PBEsol predicts that rock-salt AgBr in Fm-3m (at 4 GPa) has a bulk modulus B of 73 GPa. In experiments on AgBr (Fm-3m) at ambient pressure, the bulk modulus is 40.6 GPa.

PET-OMAD-S (machine-learned potential) predicts that Mg3LuSc2 intermetallic in P-3m1 has a bulk modulus B of 47 GPa.

LDA predicts that VW intermetallic in Pm-3m has a bulk modulus B of 279 GPa.

PBEsol predicts that AsGa2N in P-4m2 has a bulk modulus B of 105 GPa.

r2SCAN gives KRh2Zn2B (potassium rhodium zinc boride) in P4/mmm a bulk modulus B of 77 GPa.

PET-OMAD-S (machine-learned potential) gives B3 BeSe (at a pressure of 4 GPa) a bulk modulus B of 92 GPa. When BeSe (zincblende, F-43m) at ambient pressure is measured, the bulk modulus is 92 GPa.

r2SCAN predicts that C2N3V5 in I4/mmm (non-spin-polarized) has a bulk modulus B of 321 GPa.

PBEsol gives GaHSiSr in P3m1 ((0001) biaxial strain, ε = +1.2%) a bulk modulus B of 51 GPa.

r2SCAN+rVV10 predicts that Cs2KBiF6 (cesium potassium bismuth fluoride) in I4/m has a bulk modulus B of 36 GPa.

PBEsol predicts that ScGaAl2N4 in P-42m has a bulk modulus B of 180 GPa.

PBEsol gives Ga5PAs2Sb2 in R3m a bulk modulus B of 62 GPa.

optB88-vdW gives CsCl-type MgPd a bulk modulus B of 100 GPa.